Calculated properties

We ran SevenNet-l3i5 (machine-learned potential) on CaScAl4 (Pmma) and found that its lowest zone-center optical phonon frequency (negative if imaginary) is 114.6 1/cm.
When FePd3Cu (Cmcm) is calculated with DFT-PBEsol (remark: without LO-TO splitting), the highest phonon wavenumber at q = 0 (without LO–TO splitting) is 246 1/cm.
When the (001) facet of Fe(TeO3)F (P21/c) (terminated by F over FeO, from the bulk band edges) is calculated with r2SCAN+U, the surface ionization energy is 8.5 eV.
We ran DFT-r2SCAN on Cu_i migration in scandium oxide (bixbyite, doubly positive, unpaired electrons: 1) (remark: this method missed its lab check) and found that its ΔEm for three-dimensional migration is 0.68 eV.
We ran DFT-HSE06 on RaTm2Se4 (Pnma) (remark: 4f levels left out) and found that its calculated direct gap Eg^dir is 2.25 eV and its bandgap calculated with spin–orbit coupling (SOC) is 2.11 eV.
We ran r2SCAN shifted to the HSE06 gap on Li3BiO4 (P42/mnm) and found that its n(0) is 2.07, its ion-clamped dielectric constant is 4.28, its 589 nm refractive index is 2.18, its long-wavelength refractive-index anisotropy is 0.028, its optical birefringence at 589 nm is 0.034 and its Abbe number (νd) is 11.
When monoclinic InVO4 (C2/m) is calculated with DFT-HSE06, the calculated band gap is 4.5 eV.
We ran DFT-r2SCAN on Be2STe (I-42d) (remark: doubtful) and found that its conduction-band effective mass is 0.34 mₑ.
When Zn3PBr3 (Pm) is calculated with HSEsol, the magnetization M is 0.0 Bohr magnetons per atom.
We ran DFT-r2SCAN on Ni5As (Cmmm) and found that its 3d orbital population per Ni atom (occupied states) is 8.8, its mean energy of the filled nickel 3d states measured from the Fermi level is -2.17 eV, its 4s orbital population per As atom (occupied states) is 1.7, its mean energy of the filled arsenic 4s states measured from the Fermi level is -12.73 eV, its 4p orbital population per As atom (occupied states) is 3.8 and its mean energy of the filled arsenic 4p states measured from the Fermi level is -5.83 eV.
We ran DFT-r2SCAN on Sr2AgIn4Al3 (P-4m2) and found that its real part of the dielectric constant at a wavelength of 633 nm is 3.4 and its ε″(633 nm) is 26.
When Ti4Os5Al (P4/mmm) is calculated with DFT-r2SCAN, the ΔEf is -0.8 eV atom⁻¹.
When Fe3Co2PdNi6 (Pmm2) is calculated with DFT-r2SCAN, the magnetization M is 1.4 Bohr magnetons per atom.
When CdZr3N (Pmmm) (lattice fixed to that of MgZr3N) is calculated with DFT-HSE06, the calculated band gap is 0.0 eV.
When the (11-21) surface of TaMnSi (P-62m) (ending in 2 Si over 2 Ta) is calculated with DFT-r2SCAN, the WF is 4.6 eV.
When BaAg2AuZn (Imm2) is calculated with DFT-r2SCAN, the ħω_p is 4.80 eV, the RMS Fermi velocity is 6.44 ×10⁵ m/s, the resistivity–mean free path product (ρλ) is 15.6 ×10⁻¹⁶ Ω m², the minimum plasma frequency is 4.43 eV, the ħω_p (max) is 5.10 eV and the resistivity scaling figure of merit ρλ for the best axis is 14.3 ×10⁻¹⁶ Ω m².
We ran DFT-HSE06 on the Te(3d5/2) photoemission peak of ordered Cd0.875Zn0.125Te (F-43m) and found that its EB referred to the valence-band maximum (VBM) is 568.86 eV.
We ran HSE06 + SOC on valence-band holes in RhTaO4 (I41md) and found that its Seebeck coefficient (1e+18 cm⁻³ doping, 600 K) is 699 μV K⁻¹, its Seebeck coefficient (1e+19 cm⁻³ doping, 600 K) is 500 μV K⁻¹, its Seebeck coefficient (1e+20 cm⁻³ doping, 600 K) is 305 μV K⁻¹ and its Seebeck coefficient (1e+21 cm⁻³ doping, 600 K) is 128 μV K⁻¹.
In experiments on InP (F-43m), the electronic permittivity is 9.6 (table mostly at 300 K). When indium phosphide is calculated with r2SCAN+rVV10 and r2SCAN, the position of the strongest Raman peak is 300 1/cm, the percentage share of the strongest Raman line in the spectrum's area is 100, the scattering efficiency per unit path length and solid angle of the strongest Raman peak is 900 ×10⁻⁹ per cm per sr, the total Raman scattering efficiency is 900 ×10⁻⁹ per cm per sr and the directionally averaged high-frequency permittivity is 9.62.
When BaMnMoO6 (P312) is calculated with r2SCAN+U, the stiffness coefficient c11 is 211 GPa, the stiffness coefficient c12 is 101 GPa, the stiffness coefficient c13 is 57.3 GPa, the stiffness coefficient c33 is 115 GPa, the stiffness coefficient c44 is 34.1 GPa and the stiffness coefficient c15 is 18.3 GPa.
We ran r2SCAN + SOC on MgTiCoPt (F-43m) and found that its orbital magnetic moment of platinum with spins along the a axis is 0.007 μ_B.
We ran HSEsol on BaCa4Cd (P4/mmm) (+1.5% isotropic strain within the (001) plane) and found that its lowest zone-center optical phonon frequency (negative if imaginary) is 41.58 1/cm.
We ran r2SCAN + SOC on valence-band holes in ordered Cd0.5Zn0.5Te (Cm) and found that its peak thermoelectric power factor per relaxation time at 300 K for a thermopower magnitude of 100 μV/K or more is 4.9 ×10¹⁰ W/(m K² s).
We ran r2SCAN+rVV10 with HSE06 band edges on F vacancy in SnPO3F (P21/c) (in the growth that favours it most) and found that its defect formation enthalpy with the Fermi energy at midgap is 0.99 eV.
When Cu2ZnSiTeS3 (Cm) is calculated with DFT-r2SCAN, the stiffness coefficient c44 is 48.1 GPa, the stiffness coefficient c55 is 46.5 GPa, the stiffness coefficient c66 is 21.8 GPa, the stiffness coefficient c15 is -0.5 GPa, the stiffness coefficient c25 is -2.3 GPa and the stiffness coefficient c35 is 0.4 GPa.
We ran DFT-r2SCAN on LiInSnO4 (Imma) and found that its calculated direct gap Eg^dir is 2.89 eV and its bandgap calculated with spin–orbit coupling (SOC) is 2.89 eV.
We ran DFT-r2SCAN on CaAl3(BO3)4 (R32) and found that its ∂Eg/∂p is -3.6 meV/GPa, its calculated slope of Eg versus the natural logarithm of volume is 0.62 eV, its calculated hydrostatic deformation potential of the lowest direct gap (dE/d ln V) is 0.32 eV, its d ln M/d ln V is 0.16 and its bulk modulus B is 174 GPa.
When KAgH2 (C2/m) is calculated with PET-OMAD-S (machine-learned potential), the lowest zone-center optical phonon frequency (negative if imaginary) is 31.32 1/cm.
When valence-band holes in K2Sn2O3 (I213) is calculated with HSE06 + SOC, the Seebeck coefficient (1e+18 cm⁻³ doping, 900 K) is 468 μV K⁻¹, the Seebeck coefficient (1e+19 cm⁻³ doping, 900 K) is 274 μV K⁻¹ and the Seebeck coefficient (1e+20 cm⁻³ doping, 900 K) is 112 μV K⁻¹.
When AsP (P-3m1) (at 6 GPa) is calculated with r2SCAN+D3(BJ), the lowest zone-center optical phonon frequency (negative if imaginary) is 63.64 1/cm.
We ran DFT-r2SCAN on ScPd7Sb2 (I4/mmm) and found that its average Bader volume of Sc is 9.9 Å^3, its average Bader volume of Pd is 18.5 Å^3 and its average Bader volume of Sb is 19.4 Å^3.
We ran DFT-r2SCAN on Na3Ba2SrBiSb2 (Amm2) and found that its r2SCAN-calculated gap in the absence of spin-orbit effects is 1.23 eV.